Computed values

r²SCAN+rVV10 predicts that Ge2SSe (Pmn21) has a longest distance from S to its first shell of neighbours of 2.450 Å.
r²SCAN+D3(BJ) predicts that octasulfur monoxide (Pca2$_{1}$, No. 29) (at 2 gigapascals) has a longest distance from S to its first shell of neighbours of 2.212 Å and a change in volume of -10.98 %.